Cu3Pt [C2/m] was studied in DFT (PBEsol), where its unit-cell volume equals 98.90 Å³, its number of formula units Z equals 2 and its volume per atom equals 12.36 Å³.
Al2O6SrTi [R32] was studied in rigid-ion Morse (force field), where its unit cell volume (hexagonal axes) equals 317.0 Å³, its number of atoms in the cell equals 30 and its volume per atom equals 10.57 Å³.
Al4RuSc5 [P4/mmm] was studied in r2SCAN meta-GGA, where its unit-cell volume equals 186.3 Å³ and its number of atoms in the cell equals 10.
CaIrLaZn [Amm2] was studied in HSEsol+SOC, where its conventional cell volume (Z = 2) equals 193.1 Å³ and its volume per atom equals 24.14 Å³.
Within r2SCAN meta-GGA, KC3ON4H [C2/c] is found to have a unit cell volume of 1867 Å³ and a number of formula units Z of 16.
CCo3Li [Pm-3m] was studied in r2SCAN meta-GGA, where its volume of the conventional unit cell equals 53.20 Å³ and its number of formula units Z equals 1.
Si2Sn [I4/mmm] was studied in GFN1-xTB (tight binding), where its unit cell volume equals 100.4 Å³ and its number of formula units Z equals 2.
BaSrZnAl [R3m] was studied in DFT (PBEsol), where its cell volume (hexagonal axes, Z = 3) equals 436.3 Å³.